Computed values

[r2SCAN] ZrNi2P2 in I4/mmm: one-dimensional rms displacement of Zr atoms at 0 K = 0.040 Å, one-dimensional rms displacement of Ni atoms at 0 K = 0.044 Å, one-dimensional rms displacement of P atoms at 0 K = 0.045 Å